Computed values

compound; space group; functional; result
Cu2CdSiSe2Te2; C2; MACE-MPA-0 (machine-learned potential); cell volume V (16 atoms) 416.8 Å³
intermetallic La₃Ni; #62; RPBE; unit cell volume (Z = 4) 508.3 Å³